DFT results

Formula  Space group  Functional  Result
monoclinic Rb2O4ICl  C2/m, No. 12  HSE06  unit cell volume 704.3 Å³; number of formula units Z 4; volume per atom 22.01 Å³
orthorhombic WAg2Ni  Pmmm, No. 47  EAM (force field)  unit cell volume (Z = 1) 64.36 Å³; volume per atom 16.09 Å³